Calculated properties

1. tetragonal ZnLaPO [P4/nmm, no. 129], vacancy on the Zn sublattice (V$_{\mathrm{Zn}}$): DD-RSH-CAM (remark: further charges may be stable) charge-state transition level (2+/0) referenced to the VBM 0.23 eV, charge-state transition level (2+/0) under the CBM 1.51 eV, charge-state transition level (0/2−) referenced to the VBM 0.41 eV, charge-state transition level (0/2−) under the CBM 1.33 eV
2. tetragonal magnesium tin nitride (MgSnN$_{2}$) [I$\bar{4}$2d, no. 122], Al substituting for Sn (Al$_{\mathrm{Sn}}$): HSE06 (remark: further charges may be stable) charge-state transition level (0/−) referenced to the VBM 0.57 eV, charge-state transition level (0/−) under the CBM 1.60 eV
3. tetragonal Sc$_{2}$TeO$_{6}$ [P4$_{2}$/mnm, no. 136], N substituting for O (N$_{\mathrm{O}}$), site 8j at 0.31 0.31 0.35: HSE06 charge-state transition level (+/0) referenced to the VBM 0.71 eV, charge-state transition level (+/0) under the CBM 3.63 eV, charge-state transition level (0/−) referenced to the VBM 2.19 eV, charge-state transition level (0/−) under the CBM 2.16 eV
4. antifluorite Na$_{2}$Se, Li interstitial (Li$_{\mathrm{i}}$): HSE06 charge-state transition level (+/0) referenced to the VBM 2.96 eV, charge-state transition level (+/0) under the CBM 0.09 eV
5. CdCN2 [R-3m], Co on Cd's site: HSE06 charge-state transition level (+/0) referenced to the VBM 0.12 eV, charge-state transition level (+/0) under the CBM 3.51 eV, charge-state transition level (0/−) referenced to the VBM 3.31 eV, charge-state transition level (0/−) under the CBM 0.32 eV
6. cubic SrTiO3 [Pm-3m], Ti vacancy: HSE06 (remark: The perfect crystal gains by a distortion that a defect or a carrier set off in another calculation, so it is probably unstable at 0 K, and these numbers are for the undistorted form) charge-state transition level (2+/+) referenced to the VBM 0.99 eV, charge-state transition level (2+/+) under the CBM 2.35 eV, charge-state transition level (+/0) referenced to the VBM 1.03 eV, charge-state transition level (+/0) under the CBM 2.31 eV, charge-state transition level (0/4−) referenced to the VBM 1.16 eV, charge-state transition level (0/4−) under the CBM 2.17 eV
7. CuHgSeBr [Pmma], Mg on Cu's site: r2SCAN+rVV10 with HSE06 band edges charge-state transition level (+/−) referenced to the VBM 1.50 eV, charge-state transition level (+/−) under the CBM 0.32 eV
8. hexagonal La$_{2}$O$_{3}$, Si–F complex (Si$_{\mathrm{La}}$–F$_{\mathrm{O}}$): PBE0 charge-state transition level (2+/0) referenced to the VBM 4.94 eV
9. orthorhombic ScOCl [Pmmn, no. 59], N substituting for O (N$_{\mathrm{O}}$): DD-RSH-CAM (remark: further charges may be stable) charge-state transition level (3+/2+) referenced to the VBM 0.92 eV, charge-state transition level (3+/2+) under the CBM 6.93 eV, charge-state transition level (2+/0) referenced to the VBM 2.22 eV, charge-state transition level (2+/0) under the CBM 5.63 eV, charge-state transition level (0/−) referenced to the VBM 3.09 eV, charge-state transition level (0/−) under the CBM 4.75 eV
10. monoclinic silver magnesium gallium selenide (AgMgGaSe$_{3}$) [Cm, no. 8], vacancy on the Ga sublattice (V$_{\mathrm{Ga}}$): HSE06 (remark: further charges may be stable) charge-state transition level (+/−) referenced to the VBM 0.37 eV, charge-state transition level (+/−) under the CBM 0.92 eV, charge-state transition level (−/2−) referenced to the VBM 0.98 eV, charge-state transition level (−/2−) under the CBM 0.32 eV
11. triclinic C$_{20}$H$_{44}$Li$_{2}$N$_{4}$ [P$\bar{1}$, no. 2], vacancy on the N sublattice (V$_{\mathrm{N}}$), site 2i at 0.11 0.59 0.21: r2SCAN+rVV10 with HSE06 band edges (remark: further charges may be stable) charge-state transition level (+/−) referenced to the VBM 2.65 eV, charge-state transition level (+/−) under the CBM 1.69 eV
12. monoclinic gallium aluminum telluride (GaAlTe$_{3}$) [Cc, no. 9], vacancy on the Ga sublattice (V$_{\mathrm{Ga}}$): HSE06 (remark: further charges may be stable) charge-state transition level (+/−) referenced to the VBM 0.46 eV, charge-state transition level (+/−) under the CBM 0.94 eV, charge-state transition level (−/2−) referenced to the VBM 0.94 eV, charge-state transition level (−/2−) under the CBM 0.46 eV, charge-state transition level (2−/3−) referenced to the VBM 1.21 eV, charge-state transition level (2−/3−) under the CBM 0.20 eV